Ca3C3Se [P-6m2] was studied in hybrid DFT (HSE06), where its calculated minimum direct band gap equals 2.77 eV and its bandgap calculated with spin–orbit coupling (SOC) equals 1.90 eV.
Within hybrid DFT (HSE06), La2CuSi2 (010) [C2/m] (8.4 Å thick film) is found to have a WF of 3.0 eV.